{"compound": "Au₃NbTe₄", "space_group": "P4̄3m", "method": "PET-MAD-S 1.6 (machine-learned potential)", "lowest optical phonon at the zone centre (negative if imaginary) [cm⁻¹]": 28.01, "mean lattice thermal conductivity at 300 K [W/(m K)]": 2.016, "mean lattice thermal conductivity at 300 K with a single isotope of each element [W/(m K)]": 2.022}
{"compound": "tantalum diboride (101̄1)/rubidium chloride (100) stack", "method": "r2SCAN+rVV10", "shortest distance across [Å]": 2.76, "interface dipole [eV]": 1.41}